compound	space group	functional	remark	result
Mg2Cr2O7	P-1, No. 2	r2SCAN+U	-	molecular-field ordering temperature 74 K; Curie–Weiss θ 74 K
Sr3Fe2SnO9	P-3m1, No. 164	DFT (r2SCAN)	-	molecular-field ordering temperature 776 K; Curie–Weiss θ 776 K; total magnon bandwidth W_mag 209 meV
CuAs2O6	P42/mnm, No. 136	r2SCAN+U	-	molecular-field ordering temperature 84 K; Curie–Weiss θ -82 K; total magnon bandwidth W_mag 44 meV; highest magnon speed 29 km s⁻¹
FeRh3Ga4	P4/mmm, No. 123	DFT (r2SCAN)	-	molecular-field ordering temperature 537 K; total magnon bandwidth W_mag 225 meV; highest magnon speed 83 km s⁻¹
BaPdO(AsO4)	C2/c	DFT (r2SCAN)	Some of its fitted couplings may be false, so none of these values can be relied on	molecular-field ordering temperature 83 K; Curie–Weiss θ -16 K; total magnon bandwidth W_mag 247 meV; highest magnon speed 110 km s⁻¹
BaMn2O(PO4)2	C2, No. 5	r2SCAN+U	-	molecular-field ordering temperature 105 K; Curie–Weiss θ 105 K; total magnon bandwidth W_mag 27 meV
V4O7F5	P1	r2SCAN+U	-	molecular-field ordering temperature 77 K; Curie–Weiss θ -72 K; total magnon bandwidth W_mag 41 meV; highest magnon speed 31 km s⁻¹
Ag2TaV2S6	P-1, No. 2	DFT (r2SCAN)	-	molecular-field ordering temperature 377 K
Sr2RhTeO6	C2/m, No. 12	DFT (r2SCAN)	-	molecular-field ordering temperature 50 K; Curie–Weiss θ -50 K; total magnon bandwidth W_mag 26 meV; highest magnon speed 21 km s⁻¹